Computed values

Compound, Symmetry, Method, Result
rhombohedral Hf2VFe3, No. 166, DFT-r2SCAN, ω_p 3.95 eV; rms electron group velocity at E_F 3.62 ×10⁵ m/s; ρ_0λ product 11.9 ×10⁻¹⁶ Ω m²; lowest free-carrier plasma energy 3.93 eV; maximum Drude plasma frequency 4.00 eV; product of bulk resistivity and mean free path (ρ_0λ) along the optimal axis 11.7 ×10⁻¹⁶ Ω m²
monoclinic Al5N3As2, No. 5, DFT-r2SCAN, mean bond length between the N site and its 4 nearest neighbours 1.953 Å
orthorhombic Nb5VMo6, No. 71, DFT-r2SCAN, DOS at E_F 0.57 per eV per atom
monoclinic InRhF6, No. 12, r²SCAN+rVV10, one-dimensional rms displacement of In atoms at 298 K 0.105 Å; one-dimensional rms displacement of Rh atoms at 298 K 0.083 Å; one-dimensional rms displacement of F atoms at 298 K 0.130 Å